compound & space group & system & theory & remark & result \\
\hline
V$_{3}$IrO$_{9}$ & #15 & - & r2SCAN & - & theoretical band gap 0.75 eV \\
InCu$_{2}$Mn$_{6}$ & #71 & - & PBEsol & not the ground state; doubtful & theoretical band gap 0.00 eV \\
Li$_{7}$Si$_{2}$(10-10) surface & #164 & - & r2SCAN & - & work function 2.97 eV \\
YZnGa & P63mc & - & LDA & - & volume 18.7 Å³ per atom \\
Sr$_{3}$BN$_{3}$ & #123 & S-for-N substitution, site 1c at 0.5 0.5 0, in the growth that favours it most & r2SCAN with HSE06 band edges & further charges may be stable & formation energy with Fermi level at valence band top (charge 0) 1.44 eV \\
SnGeSe4 & - & sheet & HSE06 & - & theoretical smallest direct gap 1.080 eV \\
MgLaPO & #166 & - & PBEsol & - & density 4.511 g/cm³; mean distance to the nearest neighbour 2.433 Å; lattice constant a 4.131 Å; lattice constant c 31.42 Å; mean distance from the La site to its 4 nearest neighbours 2.432 Å \\
Bi$_{2}$ZnRb$_{2}$Cs$_{2}$ & #166 & - & r2SCAN+rVV10 & - & isochoric specific heat at 298 K 0.188 J/(g K) \\
elpasolite LuLiCs$_{2}$Cl$_{6}$ & - & - & LDA & - & energy of formation -2.35 eV per atom \\
Zn$_{4}$Pt$_{3}$Mg$_{2}$ & #12 & - & r2SCAN & - & reflectance (450 nm) 47 %; reflectance (550 nm) 58 %; reflectance (633 nm) 60 %; reflectance (650 nm) 61 % \\
Bi$_{6}$PbS$_{4}$ & #166 & - & r2SCAN & - & shear modulus 16 GPa; Young's modulus 40 GPa \\
KLaTe2 & R-3m & at 300 K & r2SCAN+rVV10 & - & lattice thermal conductivity (a) 3.6 W/(m K); lattice thermal conductivity (b) 3.6 W/(m K); lattice thermal conductivity (c) 1.8 W/(m K) \\
Bi$_{2}$HoO$_{4}$Cl & #123 & - & r2SCAN with spin–orbit coupling & - & undoped Seebeck coefficient (900 K) -622 μV/K \\
Cu$_{3}$Y$_{3}$Sb$_{4}$ & #220 & - & r2SCAN & - & electron Frohlich coupling 0.163; electron polaron binding 2.9 meV; electron polaron mass 0.26 m_e; hole Frohlich coupling 0.268; hole polaron binding 4.8 meV; hole polaron mass 0.80 m_e \\
Gd$_{2}$GeI$_{2}$ & #164 & - & r2SCAN+rVV10 & - & distance to the next valence band of its spin 0.00 eV \\
Cs3Au2I & P4/mmm & Zn substituting for Au, 12.5% Zn & TASK & doubtful & net spin moment of the cell 1.001 μB \\